Computed values

At the DFT-r2SCAN level, AgCu3Mg2Ca6 (No. 107) shows a cell volume V (24 atoms) of 614.8 Å³ and a volume per atom of 25.62 Å³.
At the DFT-r2SCAN level, AuCuK2Br6 (No. 14) shows a cell volume (Z = 2) of 614.8 Å³.
According to MACE-MPA-0 (machine-learned potential), Pd3Pt3Si2 (Pmmm) has a unit-cell volume (Z = 1) of 117.1 Å³ and a volume per atom of 14.64 Å³.
According to vdW-DF3-opt1, GaB2P2Sb (P3m1) has a unit cell volume (Z = 1) of 99.74 Å³.